DFT results

compound & space group & theory & result & experiment \\
\hline
cubic Cr2GeS4 & Fd-3m & r2SCAN & hull distance 86 meV per atom; cohesion energy 3.98 eV atom⁻¹; electronic DOS g(E_F) 0.36 per eV per atom; Sommerfeld parameter γ from the bare DOS at E_F 5.95 mJ/(mol K²); ρ 3.73 g/cm^3 & - \\
orthorhombic copper manganite (CuMn2O4) & Imma & r2SCAN+U & hull distance 25 meV per atom; electronic DOS g(E_F) 0.012 per eV per atom; Sommerfeld parameter γ from the bare DOS at E_F 0.21 mJ/(mol K²); ρ 5.36 g/cm^3 & CuMn2O4 (Fd-3m): density = 5270 kg/m³, or 5.27 g/cm³ \\
triclinic C12H16AuS8 & P1 & r2SCAN+rVV10 & hull distance 115 meV per atom; cohesion energy 4.31 eV atom⁻¹; electronic DOS g(E_F) 0.13 per eV per atom; Sommerfeld parameter γ from the bare DOS at E_F 11.1 mJ/(mol K²); ρ 2.34 g/cm^3; SOC-corrected formation energy -0.031 eV atom⁻¹ & - \\
orthorhombic Co4NiPt3 & Immm & r2SCAN & hull distance 20 meV per atom; cohesion energy 5.18 eV atom⁻¹; electronic DOS g(E_F) 0.77 per eV per atom; Sommerfeld parameter γ from the bare DOS at E_F 14.64 mJ/(mol K²); ρ 14.4 g/cm^3; SOC-corrected formation energy -0.101 eV atom⁻¹ & - \\
La2AgSe & Cmcm & r2SCAN+rVV10 & hull distance 34 meV per atom; cohesion energy 4.81 eV atom⁻¹; electronic DOS g(E_F) 0.67 per eV per atom; Sommerfeld parameter γ from the bare DOS at E_F 6.28 mJ/(mol K²); ρ 6.73 g/cm^3 & - \\
NbMo2Cr & F-43m & r2SCAN & hull distance 148 meV per atom; cohesion energy 5.23 eV atom⁻¹; electronic DOS g(E_F) 0.46 per eV per atom; Sommerfeld parameter γ from the bare DOS at E_F 4.32 mJ/(mol K²); ρ 9.17 g/cm^3 & - \\
orthorhombic La3Mg2Au3Sn & Amm2 & r2SCAN & hull distance 0.0 meV per atom; cohesion energy 4.00 eV atom⁻¹; electronic DOS g(E_F) 0.54 per eV per atom; Sommerfeld parameter γ from the bare DOS at E_F 11.52 mJ/(mol K²); ρ 8.56 g/cm^3; SOC-corrected formation energy -0.832 eV atom⁻¹ & - \\
orthorhombic TaNiRuIr & Pmmm & r2SCAN & hull distance 7 meV per atom; cohesion energy 6.97 eV atom⁻¹; electronic DOS g(E_F) 0.55 per eV per atom; Sommerfeld parameter γ from the bare DOS at E_F 5.16 mJ/(mol K²); ρ 15.99 g/cm^3; SOC-corrected formation energy -0.468 eV atom⁻¹ & - \\